DFT results

Formula & Symmetry & Functional & Volume [Å³/atom] \\
\hline
orthorhombic CdZn7In8Al8O32 & Fmm2, #42 & r2SCANh & 12 \\